Simulation summary

Q: What does r²SCAN with HSE06 band edges give for Si(Mg) in ilmenite-type magnesium metasilicate?
A: The transition level ε(2+/+) measured from the VBM is 5.56 eV, the transition level ε(2+/+) measured down from the CBM is 2.58 eV, the transition level ε(+/0) measured from the VBM is 5.57 eV, the transition level ε(+/0) measured down from the CBM is 2.56 eV, the transition level ε(0/-) measured from the VBM is 7.18 eV and the transition level ε(0/-) measured down from the CBM is 0.95 eV.

Task: estimate the r2SCAN result for Mg3Cu4Al2 in C2/m.
Answer: energy width ΔE of the hyperbolic window 0.00 eV and mean ε2 over 800–2500 nm (interband only, no Drude term) 50

Q: What does a search for surface states (r²SCAN) give for olivine-type beryllium aluminum oxide (face: (1 0 0))?
A: The computed energy range of the band gap covered by surface states is 2.92 eV, the computed intrusion of filled surface bands into the bulk gap is 0.52 eV and the computed extent of unoccupied surface states into the band gap is 2.39 eV.

Q: What does the study of a defect (r²SCAN, against HSE06's band edges) give for Cu(Mg) in ordered Mg0.5Zn0.5O in I41/amd?
A: The defect formation enthalpy at mid-gap E_F under the growth conditions most favourable to the defect is 0.66 eV.